DFT results

[DFT-r2SCAN] Al₂ZrN₃ (aluminum zirconium nitride) (No. 71): volume of the conventional unit cell (Z = 2) = 117.8 Å³, volume per atom = 9.820 Å³
[DFT-PBEsol] SrAgSeCl (P4/nmm): volume of the conventional unit cell (8 atoms) = 187.3 Å³
[DFT-r2SCAN] Ag2Au8Sb (P4/mmm): volume of the conventional unit cell (11 atoms) = 207.7 Å³, volume per atom = 18.88 Å³
[PET-MAD-S 1.6 (machine-learned potential)] W₂Rh₂CuAl₃ intermetallic (No. 99): volume of the conventional unit cell = 114.6 Å³, number of formula units Z = 1
[r2SCAN+rVV10] GaICl (No. 12): volume of the conventional unit cell (12 atoms) = 406.4 Å³
[DFT-r2SCAN] ordered Ga₀.₅Al₀.₅Te (No. 140): volume of the conventional unit cell (16 atoms) = 463.8 Å³, volume per atom = 28.99 Å³
[revPBE] rocksalt germanium monosulfide (No. 225): volume of the conventional unit cell = 163.8 Å³, number of formula units Z = 4, volume per atom = 20.48 Å³
[DFT-r2SCAN] Hf₆ZnGa intermetallic (No. 123): volume of the conventional unit cell = 157.8 Å³, number of formula units Z = 1, volume per atom = 19.73 Å³
[DFT-r2SCAN] protactinium (No. 139): volume of the conventional unit cell = 48.96 Å³, number of atoms in the cell = 2, volume per atom = 24.48 Å³
[r2SCAN+rVV10] La₃GeSe₂ (No. 71): volume of the conventional unit cell = 349.3 Å³, number of atoms in the cell = 12
[DFT-r2SCAN] Sc₆Ir₂Al intermetallic (No. 71): volume of the conventional unit cell = 751.0 Å³, number of formula units Z = 4, volume per atom = 20.86 Å³
[r2SCAN+D3(BJ)] C₅₂H₄₆Se₄ (No. 2): volume of the conventional unit cell (Z = 1) = 1135 Å³
[DFT-PBEsol] Cd₃MnS₃Se (No. 38): volume of the conventional unit cell = 393.3 Å³, number of formula units Z = 2
[DFT-r2SCAN] zirconium monosilicide (No. 141): volume of the conventional unit cell (16 atoms) = 282.1 Å³
[DFT-PBEsol] Zr4Ti4SiGe3 (I4mm): volume of the conventional unit cell = 420.4 Å³, number of formula units Z = 2
[DFT (LDA)] delafossite AgAlO2 (R-3m): volume of the conventional unit cell (hexagonal axes, 12 atoms) = 127.7 Å³